formula  space group  method  magnetic moment [μB per atom]
tetragonal Ag1 Br4 Fe1  P-42c  r2SCAN+U+rVV10  0.00